Computed values

Calculations on D022-ScAl3 (space group I4/mmm) with r2SCAN yield a mean Bader charge (Sc) of 1.31 e and a mean Bader charge (Al) of -0.44 e.

With HSE06, we obtain for CsZn4(BO3)(PO4)2 (space group #11) a theoretical band gap of 5.48 eV.

Calculations on SrLaPSe (space group #160) with r2SCAN+rVV10 yield a nearest neighbours (La–P) of 2.94 Å, a nearest neighbours (Sr–P) of 3.11 Å and a nearest neighbours (La–Se) of 3.13 Å.

Calculations on the (001) surface of Cr3C2 (space group Pnma) (ending in C over Cr and Cr) with r2SCAN yield a work function of 4.12 eV.